First-principles data

| crystal | symmetry | method | magnetic moment per formula unit [μB] |
|---|---|---|---|
| Cd2ZnSi2O7 | P-421m | r²SCAN | 0.00 |
| Eu6PoO12 | R-3 | r²SCAN | 36.00 |